{"formula": "a-Ta0.48Ti0.31Ni0.21", "xc": "DFT (r2SCAN)", "remark": "a learned potential made the glass", "mass per unit volume [g/cm³]": 11.582, "average number of nearest neighbors per atom": 12.54, "mean bond distance [angstrom]": 2.864, "energy of formation [eV/atom]": -0.007}
{"formula": "Mg4Ag", "sg": "#87", "xc": "DFT (r2SCAN)", "4d orbital population per Ag atom (occupied states)": 9.9, "band center ε_4d − EF of occupied Ag states [eV]": -5.64}
{"formula": "Ba4PtTi2O10(001) surface", "sg": "#64", "case": "terminated by a half layer of O over TiO2", "xc": "DFT (r2SCAN)", "azimuthally averaged tensile surface stress [N/m]": 0.4}
{"formula": "KTaSiS5", "sg": "#2", "xc": "DFT (r2SCAN)", "E_f [eV/atom]": -1.13}